[r2SCAN+rVV10] AuCs2H2 (Cmce, No. 64): barrier height for layer gliding = 0.76 meV/Å^2, sliding barrier ΔE_slide (larger value if there are two inequivalent gaps) = 0.76 meV/Å^2
[r2SCAN+U+rVV10] Mn7Sb10O18Cl8 (P-1): barrier height for layer gliding = 8.41 meV/Å^2